Simulation summary

Nb4Si3GeS4 (I-42m), on the lattice of Nb4Si3GeSe4 by rVV10 => min. optical phonon freq. at Γ (imag. as negative) 100.2 cm^-1
RbCdSbF6 (P312) by SevenNet-0 (machine-learned potential) => min. optical phonon freq. at Γ (imag. as negative) -79.10 cm^-1
NaLi2As (R3m) by MACE-MPA-0 (machine-learned potential) => min. optical phonon freq. at Γ (imag. as negative) 100.2 cm^-1
Ba2Ir2Zn (R-3m) by r2SCAN meta-GGA => min. optical phonon freq. at Γ (imag. as negative) 21.84 cm^-1
InP2O4Br (P4/mmm) by r2SCAN meta-GGA => min. optical phonon freq. at Γ (imag. as negative) -461.7 cm^-1
Mg3Zr2 (R-3m) by r2SCAN meta-GGA => min. optical phonon freq. at Γ (imag. as negative) 64.72 cm^-1
Sr2Rh3Al (R-3m) by DFT (PBEsol) => min. optical phonon freq. at Γ (imag. as negative) 85.17 cm^-1, 300 K lattice-scattering resistivity in the basal plane 28.29 μΩ-cm, phonon contribution to the c-axis resistivity at 300 K 24.09 μΩ-cm, total EPC strength λ 0.337, electronic mean free path at T = 300 K 7.270 nm
Nb3W (Fm-3m) by DFT (PBEsol) => min. optical phonon freq. at Γ (imag. as negative) 165.2 cm^-1, total EPC strength λ 0.682, electronic mean free path at T = 300 K 5.851 nm
LaLiO2 (R-3m) by DFT (PBEsol) => min. optical phonon freq. at Γ (imag. as negative) 162.3 cm^-1, ⟨ε_∞⟩ 3.604, static refractive index n(0) averaged over directions 1.899, Δn (n_e − n_o) -0.280
AgInRuH6 (P312), on the lattice of KInRuH6 by DFT (PBEsol) (remark: doubtful: a control may not isolate what it is meant to, or may not be quite as described) => min. optical phonon freq. at Γ (imag. as negative) -255.2 cm^-1
double perovskite Sr2AlTaO6, -2.4% uniaxial strain along [001] by r2SCAN meta-GGA => min. optical phonon freq. at Γ (imag. as negative) -34.70 cm^-1
Mo2AsP (Pmn21) by DFT (PBEsol) => min. optical phonon freq. at Γ (imag. as negative) 139.8 cm^-1, total EPC strength λ 0.429, electronic mean free path at T = 300 K 3.837 nm
KAlC2O6 (R-3) by SevenNet-0 (machine-learned potential) => min. optical phonon freq. at Γ (imag. as negative) 111.2 cm^-1
La2CuNiSb2 (P-6m2) by DFT (PBEsol) => min. optical phonon freq. at Γ (imag. as negative) -35.31 cm^-1
MgZrCo4 (F-43m) by PET-OMat-S (machine-learned potential) => min. optical phonon freq. at Γ (imag. as negative) 146.7 cm^-1
InGaAl2Sb2As2 (Cm) by PET-MAD-S 1.6 (machine-learned potential) => min. optical phonon freq. at Γ (imag. as negative) 40.94 cm^-1